Computed values

Formula	Symmetry	System	Theory	Remark	Result	experiment
tetragonal ZnPt₄Y₂Ge₃	P4̄m2	-	DFT (r2SCAN)	elastically unstable	density 11.3 g/cm³	-
orthorhombic MoBa₂S₄	Pnma	-	DFT (r2SCAN)	-	density 4.21 g/cm³; cohesive energy 4.72 eV/atom	-
Hf₀.₈₂Mg₀.₁La₀.₀₈Ox glass	-	-	r²SCAN+rVV10	a learned potential made the glass	density 8.95 g/cm³	-
orthorhombic Al₃Rh₅	Cmmm	-	DFT (r2SCAN)	-	density 9.135 g/cm³; mean distance to the nearest neighbour 2.563 Å; lattice constant a 6.380 Å; lattice constant b 8.291 Å; lattice constant c 4.092 Å; mean distance from the Rh site to its first shell of neighbours 2.715 Å	-
rhombohedral Sr₂SI₂	R3̄m	-	HSE06+D3	-	density 4.079 g/cm³; mean distance to the nearest neighbour 3.140 Å; lattice constant a 4.476 Å; lattice constant c 32.46 Å; mean distance from the S site to its 6 nearest neighbours 3.079 Å	-
orthorhombic MgLiN	Pnma	-	DFT (r2SCAN)	-	density 2.43 g/cm³; energy above competing phases -63 meV/atom; cohesive energy 3.47 eV/atom	MgLiN (antifluorite type): density = 2.41 g/cm³
hexagonal PtZrP	P6̄m2	-	DFT (r2SCAN)	-	density 10.3 g/cm³	-
trigonal Zr₃S₄Se₂	P3m1	-	r²SCAN+D3(BJ)	-	density 4.367 g/cm³; mean distance to the nearest neighbour 2.590 Å; lattice constant a 3.708 Å; lattice constant c 17.87 Å; mean distance from the Zr site to its 6 nearest neighbours 2.605 Å	-
rhombohedral Sn₂SbTe₂	R3̄m	-	r²SCAN+rVV10	-	density 6.31 g/cm³; energy above competing phases 30 meV/atom; cohesive energy 3.14 eV/atom; states at Fermi level 0.10 per eV per atom	-
monoclinic ZrSi₂O₆	C2	-	DFT (r2SCAN)	-	density 2.921 g/cm³; mean distance to the nearest neighbour 1.655 Å; lattice constant a 9.898 Å; lattice constant b 4.854 Å; lattice constant c 5.766 Å; β of the conventional cell 92.33 °	-
monoclinic VTiO₄	P2/c	-	r²SCAN+U	-	density 4.49 g/cm³	-
BeCdGe2As4	I-4	-	r²SCAN+rVV10	-	density 5.30 g/cm³; energy above competing phases 38 meV/atom; cohesive energy 3.35 eV/atom	-
Ba2ZnMoO6	Fm-3m	-	DFT (r2SCAN)	-	density 6.62 g/cm³; energy above competing phases -6 meV/atom; cohesive energy 5.41 eV/atom	-
AuHf30SbC15Br29	Cm	-	DFT (r2SCAN)	-	density 7.85 g/cm³; cohesive energy 5.89 eV/atom; states at Fermi level 0.09 per eV per atom	-
Ni0.875Zn0.125TiO3	R-3	random alloy	r²SCAN+U	-	density 5.09 g/cm³; volume above Vegard's law 0.0 %	-
monoclinic Zr₃ScN₅	Cm	-	DFT (r2SCAN)	-	density 5.46 g/cm³; cohesive energy 6.88 eV/atom	-
tetragonal Au₄LuYO₈	I4̄	-	DFT (r2SCAN)	-	density 11.01 g/cm³; mean distance to the nearest neighbour 2.126 Å; lattice constant a 5.960 Å; lattice constant c 10.02 Å; mean distance from the Au site to its 4 nearest neighbours 2.093 Å	-
trigonal WIn₃₄N₃₆	P3	-	DFT (r2SCAN)	-	density 6.82 g/cm³; energy above competing phases 21 meV/atom; cohesive energy 3.78 eV/atom	-
TlTe2	R-3m	-	DFT (r2SCAN)	-	density 7.04 g/cm³; energy above competing phases 76 meV/atom; cohesive energy 2.33 eV/atom; states at Fermi level 0.07 per eV per atom	-
KAcTe2	R-3m	-	r²SCAN+rVV10	-	density 5.31 g/cm³; energy above competing phases -107 meV/atom; cohesive energy 4.20 eV/atom	-
GdCu8Mg3Si4PTe3Se12	Pm	-	DFT (r2SCAN)	-	density 4.97 g/cm³; energy above competing phases 91 meV/atom; cohesive energy 3.69 eV/atom	-
monoclinic NiTl₂GeO₆	P2₁/c	-	r²SCAN+U	-	density 9.55 g/cm³; energy above competing phases 35 meV/atom	-
inverse spinel Al₂NiO₄	P4₁22	-	DFT-PBEsol	-	density 4.53 g/cm³; energy above competing phases 83 meV/atom	Al2NiO4 (spinel, Fd-3m): density = 4.52 g/cm³ (X-ray density)
amorphous Al90Sc10 oxide	-	-	r²SCAN+rVV10	a learned potential made the glass	density 3.229 g/cm³; Young's modulus 152.886 GPa; mean coordination of the cations 4.667; mean bond length 1.846 Å; formation energy -3.282 eV/atom	-